{"formula": "In3LaS6", "sg": "P21/m, no. 11", "xc": "HSE06", "volume of the conventional unit cell (20 atoms) [Å³]": 449.4}
{"formula": "FeB-type HfSi", "sg": "Pnma, no. 62", "xc": "r2SCAN", "unit cell volume [Å³]": 135.4, "number of atoms in the cell": 8}
{"formula": "BaGa2O6Te", "sg": "C2/c, no. 15", "xc": "r2SCAN", "conventional cell volume [Å³]": 625.2, "number of atoms in the cell": 40}
{"formula": "CuGeP2", "sg": "I-42d, no. 122", "xc": "HSE12", "unit cell volume [Å³]": 299.0, "number of atoms in the cell": 16}
{"formula": "CaFe4Ti", "sg": "F-43m, no. 216", "xc": "MACE-MPA-0 (machine-learned potential)", "conventional cell volume (24 atoms) [Å³]": 349.4}
{"formula": "HgCdS2", "sg": "Cm", "xc": "HSE06", "cell volume [Å³]": 411.6, "number of atoms in the cell": 16}
{"formula": "AgGaP2Se6", "sg": "P-31c, no. 163", "xc": "HSE06+D3", "conventional cell volume [Å³]": 479.6, "number of atoms in the cell": 20}
{"formula": "Hg4ZnCdTe6", "sg": "C2", "xc": "PBEsol", "unit cell volume [Å³]": 703.9, "number of atoms in the cell": 24}
{"formula": "MgLa2BiO6", "sg": "R-3", "xc": "MACE-MPA-0 (machine-learned potential)", "cell volume (hexagonal axes, 30 atoms) [Å³]": 435.2, "volume per atom [Å³]": 14.51}
{"formula": "BrCl2Cs3INa", "sg": "P4/mmm, no. 123", "xc": "PBEsol", "unit-cell volume [Å³]": 346.0, "number of formula units Z": 1}
{"formula": "Sm2O3", "sg": "C2/m", "xc": "PBEsol", "unit cell volume (Z = 6) [Å³]": 440.1}
{"formula": "Br6CdSi", "sg": "R-3, no. 148", "xc": "BEEF-vdW", "cell volume V (hexagonal axes) [Å³]": 700.1, "number of atoms in the cell": 24}
{"formula": "Fe3NiS6", "sg": "R-3", "xc": "PET-OMat-S (machine-learned potential)", "cell volume (hexagonal axes) [Å³]": 452.2, "number of atoms in the cell": 30}
{"formula": "CdMg2S4Sn", "sg": "Pmm2, no. 25", "xc": "rev-vdW-DF2", "unit cell volume (Z = 1) [Å³]": 198.2, "volume per atom [Å³]": 24.77}
{"formula": "KTaAs2", "sg": "I-42d", "xc": "PET-MAD-S 1.6 (machine-learned potential)", "cell volume [Å³]": 541.9, "number of atoms in the cell": 16}
{"formula": "zinc-blende GaP", "sg": "F-43m, no. 216", "xc": "GFN1-xTB (tight binding)", "unit cell volume (Z = 4) [Å³]": 180.2}
{"formula": "CuKNa2O2", "sg": "I4mm, no. 107", "xc": "r2SCAN", "volume of the unit cell (Z = 2) [Å³]": 201.0, "volume per atom [Å³]": 16.75}
{"formula": "Ba2IrO4", "sg": "I4/mmm", "xc": "PBEsol", "cell volume V (Z = 2) [Å³]": 210.1, "volume per atom [Å³]": 15.01}
{"formula": "Sn3Ge4Te7", "sg": "C2/m", "xc": "PET-MAD-S 1.6 (machine-learned potential)", "conventional cell volume [Å³]": 816.9, "number of atoms in the cell": 28}
{"formula": "BiInO3", "sg": "P-1", "xc": "r2SCAN", "cell volume V (20 atoms) [Å³]": 294.6, "volume per atom [Å³]": 14.73}
{"formula": "Cu2MgS2", "sg": "I4/mmm, no. 139", "xc": "r2SCAN", "unit cell volume [Å³]": 155.1, "number of atoms in the cell": 10}
{"formula": "AsCo2Sb3", "sg": "P21, no. 4", "xc": "r2SCAN+rVV10", "unit-cell volume [Å³]": 223.8, "number of formula units Z": 2}
{"formula": "Hg3SSeTe", "sg": "P21, no. 4", "xc": "r2SCAN", "cell volume V [Å³]": 361.8, "number of formula units Z": 2}
{"formula": "AgI3Mg", "sg": "R-3, no. 148", "xc": "PET-MAD-S 1.6 (machine-learned potential)", "unit cell volume (hexagonal axes) [Å³]": 1039, "number of atoms in the cell": 30}